r²SCAN run on triclinic TlBF5 in No. 2 finished: splitting of the top two valence bands = 1.47 eV
r²SCAN+rVV10 run on tetragonal Cs2AtBr7 in No. 139 finished: splitting of the top two valence bands = 0.30 eV
r²SCAN run on BaTc2O8 in C2/m finished: splitting of the top two valence bands = 0.00 eV
r²SCAN run on monoclinic PrDyO4H2 in No. 6 finished: splitting of the top two valence bands = 0.32 eV
r²SCAN run on orthorhombic Li2Si3O7 in No. 57 finished: splitting of the top two valence bands = 0.00 eV
r²SCAN run on orthorhombic V2MgO6 in No. 38 finished: splitting of the top two valence bands = 0.09 eV
r²SCAN+rVV10 run on rhombohedral In2YRbCl6 in No. 146 finished: splitting of the top two valence bands = 0.35 eV
r²SCAN+rVV10 run on triclinic C10H16O4 in No. 2 finished: splitting of the top two valence bands = 0.04 eV
r²SCAN+rVV10 run on rhombohedral Sr2IBr3 in No. 166 finished: splitting of the top two valence bands = 0.19 eV
r²SCAN+rVV10 run on tetragonal CaSrS2 in No. 129 finished: splitting of the top two valence bands = 0.00 eV
r²SCAN run on monoclinic BiKIF3 in No. 12 finished: splitting of the top two valence bands = 0.19 eV
r²SCAN+rVV10 run on triclinic C19H14FN3O3 in No. 2 finished: splitting of the top two valence bands = 0.01 eV
r²SCAN+rVV10 run on Ag2SnSeS2 in Cmc21 finished: splitting of the top two valence bands = 0.00 eV
r²SCAN+rVV10 run on C19H13N in C2/c finished: splitting of the top two valence bands = 0.00 eV
r²SCAN+rVV10 run on triclinic C17H14S in No. 2 finished: splitting of the top two valence bands = 0.17 eV
r²SCAN+rVV10 run on monoclinic C11H16O6 in No. 4 finished: splitting of the top two valence bands = 0.03 eV